## Rb₃LuP₂ (Ibam)
r²SCAN+rVV10 results
me* (DOS): 0.39 m0
300 K effective density of conduction-band states NC: 6.1e+18 per cm³
energy separation to the next conduction band: 0.77 eV
hole effective mass mp*: 0.93 m0
mh* (DOS): 1.2 m0
effective density of states for holes at room temperature: 3.5e+19 per cm³

## Fr₂NaLuCl₆ (Fm-3m)
r²SCAN+rVV10 results
me* (DOS): 3.7 m0
300 K effective density of conduction-band states NC: 1.8e+20 per cm³
energy separation to the next conduction band: 0.00 eV
hole effective mass mp*: 2.6 m0
mh* (DOS): 9.7 m0
effective density of states for holes at room temperature: 7.6e+20 per cm³

## Na₄Ge₂Te₅ (P-1)
r²SCAN+rVV10 results
me* (DOS): 1.6 m0
300 K effective density of conduction-band states NC: 5.3e+19 per cm³
energy separation to the next conduction band: 0.13 eV
hole effective mass mp*: 1.5 m0
mh* (DOS): 2.7 m0
effective density of states for holes at room temperature: 1.1e+20 per cm³